Calculated properties

[PBEsol] AgPt2B [#65]: volume of the conventional unit cell (Z = 2) = 114.7 Å³